DFT results

KLaSi(CN2)4 [P21212] by r²SCAN shifted to the HSE06 gap -> na(589 nm) 1.72, refractive index along the b axis at 589 nm 2.04, refractive index nc at 589 nm 1.62
NaBiSe2 [R-3m] by r²SCAN+rVV10 -> Bi 6s orbital occupancy per atom 2.0, centroid of the occupied Bi 6s PDOS (E_VBM = 0) -9.84 eV, Bi 6p orbital occupancy per atom 2.3, Se 4p orbital occupancy per atom 4.8, centroid of the occupied Se 4p PDOS (E_VBM = 0) -1.77 eV
Y2Pd2Pb [P4/mbm] by r²SCAN -> Pb 6p orbital occupancy per atom 2.9, lead 6p band centre (filled states only, Fermi level at zero) -2.54 eV
K2PdP2 [Cmcm], electrons by r²SCAN with spin–orbit coupling (remark: The undoped crystal's own electrons and holes change the coefficient by 10 μV/K or more up to 10¹⁹ per cm³ at 900 K, and the second set's often at heavier doping and lower temperature too. Those values hang on the gap, and on giving electrons and holes the same relaxation time. r2SCAN usually makes a gap too narrow. HSE06 gives these bands a gap of 1.77 eV) -> peak τ-scaled power factor σS²/τ at 300 K 23 ×10¹⁰ W/(m K² s), peak τ-scaled power factor σS²/τ at 600 K 46 ×10¹⁰ W/(m K² s), peak τ-scaled power factor σS²/τ at 900 K 59 ×10¹⁰ W/(m K² s)
Y2IrPtSi4 [Amm2] by r²SCAN -> incompressibility 140 GPa
K4Mn3F10 [I4/mmm] by r²SCAN+U -> in-plane (ab) hole effective mass 28 mₑ
LiAgHgI4 [I-4] by HSE -> computed minimum direct band gap 2.64 eV, computed band gap in the presence of spin-orbit coupling 2.33 eV, computed spin-orbit-corrected direct band-gap energy 2.33 eV
a-B37W63 by r²SCAN (remark: a learned potential made the glass; this method failed its lab check) -> thermal conductivity k at 300 K 5.01 W/m-K, electronic contribution to the thermal conductivity at 300 K 4.47 W/m-K, lattice thermal conductivity at 300 K 0.54 W/m-K